Computed values

* Ba2Se3 (space group No. 36): r²SCAN+D4 one-third of the trace of the high-frequency dielectric tensor 7.165, polarization-averaged long-wavelength refractive index 2.677